First-principles data

C15 Cr2Nb by LDA => cell volume 318.0 Å³, number of atoms in the cell 24
intermetallic MgIr2Ga2 (P4/mbm, No. 127) by PET-MAD-S 1.6 (machine-learned potential) => cell volume 150.4 Å³, number of atoms in the cell 10, volume per atom 15.04 Å³